- substitutional Sb on the Ge site at the TiGe₂(010)/Ge(001) interface, 1.24×10¹⁴ per cm²: HSE06 hybrid DFT (remark: the contact is strongly strained; the reference site may not be converged; an idealized interface; the same calculation in r2SCAN failed its lab check) interface segregation energy E_seg with respect to bulk Ge -1.15 eV, segregation energy from bulk TiGe₂ -0.38 eV, relative solute energy in bulk TiGe₂ (solute in bulk Ge taken as zero) -0.78 eV
- Ni as an interstitial at the interface of SiO2 on Si(001), rough model, 1.69×10¹⁴ per cm²: r2SCAN meta-GGA (remark: an idealized interface; this method failed its lab check) interface segregation energy E_seg with respect to bulk Si -0.15 eV, dopant-induced potential step at the SiO₂/Si interface (positive when SiO₂ bands rise relative to Si) 0.01 eV